r2SCAN predicts that a dilute Cu solute in Ta3V2BeSi3 [Pnma] has a volume change per Cu solute atom of 4.2 Å^3.